Calculated properties

Calculations on CoNi3Ge2Si2 [Pm] with SevenNet-0 (machine-learned potential) yield a cell volume V of 102.0 Å³ and a number of formula units Z of 1.

With r2SCAN+rVV10, we obtain for Ag2MnSnS4 [I-42m] a volume of the unit cell of 318.7 Å³ and a number of atoms in the cell of 16.

With vdW-DF3-opt2, we obtain for ordered InAs0.8Sb0.2 [I-4m2] a cell volume V (20 atoms) of 604.5 Å³ and a volume per atom of 30.22 Å³.

Calculations on Au3 Ga1 Mn1 [P21/m] with HSE yield a cell volume V of 169.3 Å³, a number of atoms in the cell of 10 and a volume per atom of 16.93 Å³.

Calculations on GaAlF4 [P4/mmm] with r2SCAN+D4 yield a unit cell volume of 79.32 Å³, a number of formula units Z of 1 and a volume per atom of 13.22 Å³.

With r2SCAN+rVV10, we obtain for Br5 C2 Ce4 [Immm] a unit cell volume (22 atoms) of 576.2 Å³ and a volume per atom of 26.19 Å³.

With r²SCAN, we obtain for VRe3 [Pm-3n] a cell volume V (8 atoms) of 116.0 Å³ and a volume per atom of 14.50 Å³.

Calculations on Fe7 Mn2 [P-31m] with PET-OMat-S (machine-learned potential) (remark: not the ground state) yield a conventional cell volume (9 atoms) of 96.83 Å³ and a volume per atom of 10.76 Å³.

Calculations on Be1 Ra2 Sb2 [Ibam] with r2SCAN+rVV10 yield a unit-cell volume of 722.2 Å³, a number of atoms in the cell of 20 and a volume per atom of 36.11 Å³.

Calculations on Ga1 Pd5 Se1 [P4/mmm] with r²SCAN yield a volume of the conventional unit cell (Z = 1) of 110.9 Å³ and a volume per atom of 15.84 Å³.

Calculations on Al1 Mn2 Ni5 [Fmmm] with r²SCAN yield a unit cell volume of 367.0 Å³ and a number of formula units Z of 4.

Calculations on Ag1 La2 Y1 [P4mm] with DFT-LDA yield a unit cell volume (4 atoms) of 109.6 Å³.

Calculations on In1 Pd3 [Pm-3m] with SevenNet-l3i5 (machine-learned potential) yield a unit cell volume (Z = 1) of 66.21 Å³.

With CHGNet 0.3.0 (machine-learned potential), we obtain for O5 Ru1 W1 [Amm2] a unit cell volume of 189.4 Å³, a number of atoms in the cell of 14 and a volume per atom of 13.53 Å³.

Calculations on Sb [Pm-3m] with PET-OMat-S (machine-learned potential) yield a volume of the conventional unit cell of 29.63 Å³ and a number of atoms in the cell of 1.

With HSE, we obtain for Pb1 Ta5 [Cmmm] a cell volume V (12 atoms) of 225.2 Å³.

With r²SCAN, we obtain for As2 Co2 Ge4 Pt1 [P21/c] a cell volume V (18 atoms) of 289.1 Å³.

Calculations on Ti3WN6 [Cmc21] with GGA-PBEsol yield a unit cell volume of 422.9 Å³ and a number of atoms in the cell of 40.

With r2SCAN+U, we obtain for Cr2 Mg1 O9 P2 [Pnma] a volume of the unit cell (Z = 4) of 616.0 Å³ and a volume per atom of 11.00 Å³.

Calculations on Rh2 Se5 Si1 [P2/m] with r2SCAN+rVV10 yield a unit-cell volume of 333.6 Å³ and a number of formula units Z of 2.

With r²SCAN, we obtain for Ag1 O3 Sb1 [Pnn2] a unit cell volume of 825.6 Å³, a number of formula units Z of 12 and a volume per atom of 13.76 Å³.

With MACE-MPA-0 (machine-learned potential), we obtain for C1 Cd1 S1 Si1 [P3m1] a cell volume of 66.30 Å³ and a number of formula units Z of 1.

Calculations on Al4 Co8 Nb1 Ta3 [Pm-3m] with GGA-PBEsol yield a unit cell volume of 204.2 Å³, a number of formula units Z of 1 and a volume per atom of 12.76 Å³.

Calculations on Cu2GaAlSe2S2 [C2] with r²SCAN yield a unit cell volume of 320.5 Å³ and a number of atoms in the cell of 16.

Calculations on Br3 Ir1 [C2/m] with rVV10 yield a conventional cell volume of 431.4 Å³, a number of formula units Z of 4 and a volume per atom of 26.96 Å³.

Calculations on SbS [P-3m1] with PET-OMat-S+D3(BJ) (machine-learned potential) yield a unit-cell volume of 299.5 Å³ and a number of atoms in the cell of 12.

With rev-vdW-DF2, we obtain for Cu2 Ge1 O6 Sn1 [Pmm2] a conventional cell volume (10 atoms) of 122.9 Å³ and a volume per atom of 12.29 Å³.

Calculations on Sr2LaMn2O7 [I4mm] with r²SCAN yield a cell volume V of 298.8 Å³ and a number of formula units Z of 2.

Calculations on Ge2 N4 Zr1 [P-3m1] with r²SCAN yield a cell volume of 85.75 Å³, a number of formula units Z of 1 and a volume per atom of 12.25 Å³.

With r²SCAN, we obtain for Cd1 Hg3 S2 Se1 Te1 [Amm2] a cell volume V (16 atoms) of 466.3 Å³.

With r2SCAN+U, we obtain for Mn3FeO4 [P222] a unit-cell volume (Z = 1) of 103.8 Å³ and a volume per atom of 12.97 Å³.

With r²SCAN, we obtain for CoCuAl4 [P4/mmm] a conventional cell volume of 91.50 Å³, a number of formula units Z of 1 and a volume per atom of 15.25 Å³.